We ran r2SCAN with spin–orbit coupling on YRh3Si2 (P6/mmm) (remark: The undoped crystal's own electrons and holes change the coefficient by 10 μV/K or more up to 10²¹ per cm³ at 300 K, up to 10²¹ at 600 K and up to 10²¹ at 900 K, and the second set's often at heavier doping and lower temperature too. Those values, of which some even have their sign reversed, hang on the overlap, and on giving electrons and holes the same relaxation time. HSE06 gives these bands no gap) and found that its intrinsic carrier concentration at 300 K is 8.1e+21 per cm³, its intrinsic carrier concentration at 600 K is 8.1e+21 per cm³ and its intrinsic carrier concentration at 900 K is 8.2e+21 per cm³.
When holes in the valence band of SnSO4 (Pnma, #62) is calculated with r2SCAN with spin–orbit coupling, the peak thermoelectric power factor per relaxation time at 600 K is 26 ×10¹⁰ W/(m K² s) and the peak thermoelectric power factor per relaxation time at 900 K is 34 ×10¹⁰ W/(m K² s).